Task: estimate the DFT (PBEsol) result for Mg2CdSe3 (Cc).
Answer: unit cell volume 643.2 Å³ and number of formula units Z 4

Task: estimate the r²SCANh result for tetragonal NaBiMo2O8 (I-4).
Answer: unit cell volume 314.2 Å³ and number of atoms in the cell 24

Task: estimate the DFT (PBEsol) result for Cs2IrFCl5 (I4mm).
Answer: unit cell volume 508.9 Å³ and number of formula units Z 2

Task: estimate the DFT (PBE) result for trigonal Hf2TiC3 (P-3m1).
Answer: unit cell volume (6 atoms) 70.68 Å³ and volume per atom 11.78 Å³

Task: estimate the PET-OMat-S+D3(BJ) (machine-learned potential) result for rhombohedral LiNaPb2Cl6 (R3).
Answer: unit cell volume (hexagonal axes) 779.3 Å³ and number of atoms in the cell 30

Q: What does DFT (PBEsol) give for rhombohedral Pb2HfNbO6 (R3m)?
A: The unit cell volume (hexagonal axes, Z = 3) is 407.7 Å³.

Task: estimate the PET-MAD-S 1.6+D3(BJ) (machine-learned potential) result for orthorhombic AlB7P8 (Imm2) (remark: doubtful: it relaxed to a cell whose proportions differ from the given one's by over 8%).
Answer: unit cell volume (32 atoms) 566.6 Å³

Q: What does HSE06 hybrid DFT give for rhombohedral Ti2PbN (R-3m)?
A: The unit cell volume (hexagonal axes, 12 atoms) is 181.6 Å³ and the volume per atom is 15.13 Å³.

Task: estimate the SevenNet-l3i5 (machine-learned potential) result for hexagonal titanium(IV) oxide (TiO2) (P6_222).
Answer: unit cell volume (9 atoms) 181.9 Å³

Q: What does EAM (force field) give for orthorhombic NiPt2Cu5 (Pmmm) (remark: doubtful: it relaxed to a cell whose proportions differ from the given one's by over 8%)?
A: The unit cell volume (8 atoms) is 94.24 Å³.

Task: estimate the PET-OMAD-S (machine-learned potential) result for rhombohedral PtAu3 (R-3m).
Answer: unit cell volume (hexagonal axes) 196.7 Å³, number of atoms in the cell 12 and volume per atom 16.39 Å³

Task: estimate the r²SCAN+U result for orthorhombic KGdNiO3 (Cmcm).
Answer: unit cell volume (24 atoms) 397.2 Å³

Q: What does r²SCAN+U give for NaV2O5 (Pmn21)?
A: The unit cell volume is 195.4 Å³, the number of formula units Z is 2 and the volume per atom is 12.21 Å³.

Task: estimate the DFT (PBEsol) result for hexagonal FeIrAs (P-62m).
Answer: unit cell volume 126.7 Å³ and number of atoms in the cell 9

Q: What does r2SCAN meta-GGA give for cubic Rb2TlGaF6 (Fm-3m)?
A: The unit cell volume is 732.0 Å³, the number of formula units Z is 4 and the volume per atom is 18.30 Å³.

Task: estimate the r2SCAN meta-GGA result for orthorhombic CrCo5Ir6 (Immm).
Answer: unit cell volume 309.6 Å³, number of atoms in the cell 24 and volume per atom 12.90 Å³